Task: estimate the PET-MAD-S 1.6 (machine-learned potential) result for rutile-type RuO2.
Answer: volume of the conventional unit cell (6 atoms) 62.40 Å³

Task: estimate the DFT-r2SCAN result for NaHg3 (P63/mmc).
Answer: volume of the conventional unit cell 195.2 Å³ and number of formula units Z 2